Simulation summary

LiBeSi2P (space group P3m1, trigonal) was studied in r²SCAN, where its unit cell volume equals 76.15 Å³ and its number of formula units Z equals 1.

LiIn7Ge7O24(SO4) (space group P1) was studied in r²SCAN, where its volume of the unit cell equals 560.6 Å³ and its number of formula units Z equals 1.

Within PET-OMAD-S (machine-learned potential), RuCo2NiSi8 (space group Cm, monoclinic) is found to have a unit-cell volume (Z = 2) of 315.9 Å³ and a volume per atom of 13.16 Å³.

Within MACE-MPA-0 (machine-learned potential), W6IrPt (space group P4/mmm, tetragonal) is found to have a unit cell volume of 124.9 Å³ and a number of formula units Z of 1.

MgY3Al2 (space group P4/mmm, tetragonal) was studied in PET-OMat-S (machine-learned potential), where its unit cell volume (Z = 1) equals 147.9 Å³.

Within PBE0, K2Hg3Sn2S8 (space group Aea2, orthorhombic) is found to have a unit cell volume of 1744 Å³ and a number of atoms in the cell of 60.

Within r2SCAN+D3(BJ), As2OS2 (space group C2/m, monoclinic) is found to have a unit cell volume (Z = 4) of 377.8 Å³.

Ti2PtC (space group R-3m, rhombohedral) was studied in r²SCAN, where its cell volume (hexagonal axes) equals 157.0 Å³ and its number of atoms in the cell equals 12.

Within r²SCAN, Zr2Rh2Au (space group P4/mbm, tetragonal) is found to have a unit cell volume (10 atoms) of 179.2 Å³ and a volume per atom of 17.92 Å³.

Within PBEsol, Zr6CoAs2 (space group P-62m, hexagonal) is found to have a unit cell volume of 168.7 Å³ and a number of atoms in the cell of 9.

LaTeF (space group P4/nmm, tetragonal) was studied in SOGGA, where its cell volume equals 134.3 Å³, its number of atoms in the cell equals 6 and its volume per atom equals 22.39 Å³.

Mg2BeZn3Te6 (space group P3m1) was studied in r2SCAN+SOC, where its cell volume V (12 atoms) equals 351.3 Å³ and its volume per atom equals 29.28 Å³.

Within r2SCAN+U, Fe5O8 (space group Cc) is found to have a volume of the conventional unit cell of 556.4 Å³, a number of atoms in the cell of 52 and a volume per atom of 10.70 Å³.

Within r2SCAN+SOC, LaScPd2Ga2 (space group P-3m1, trigonal) is found to have a unit cell volume of 120.3 Å³, a number of formula units Z of 1 and a volume per atom of 20.05 Å³.

Within HSEsol, Tl24HgZn7Cl40 (space group I-4m2, tetragonal) is found to have a conventional cell volume (144 atoms) of 3963 Å³ and a volume per atom of 27.52 Å³.

ReBeGa2 (space group I4/mmm, tetragonal) was studied in r²SCAN, where its unit-cell volume (Z = 2) equals 104.3 Å³.

LaCd3 (space group Cmcm, orthorhombic) was studied in r²SCAN, where its unit cell volume equals 409.0 Å³ and its number of atoms in the cell equals 16.

Co3Ge (space group P-6m2, hexagonal) was studied in PBEsol, where its cell volume V equals 45.80 Å³, its number of formula units Z equals 1 and its volume per atom equals 11.45 Å³.

Within r²SCAN, Ca3Gd10Zr3S24 (space group P2/m, monoclinic) is found to have a cell volume of 1024 Å³ and a number of atoms in the cell of 40.

Within PW91, beta-TiPt is found to have a volume of the unit cell (2 atoms) of 32.23 Å³.

B3 zinc monoxide was studied in PET-OMAD-S (machine-learned potential), where its conventional cell volume (8 atoms) equals 94.35 Å³.

Within r²SCAN, GeSi7C8 (space group P-3m1, trigonal) is found to have a cell volume of 338.6 Å³ and a number of atoms in the cell of 32.

Within r²SCAN, IrTeBr (space group P-3m1) is found to have a conventional cell volume (Z = 2) of 161.3 Å³.

Ta2V3Ga (space group R-3m, rhombohedral) was studied in r²SCAN, where its unit cell volume (hexagonal axes, Z = 3) equals 268.6 Å³.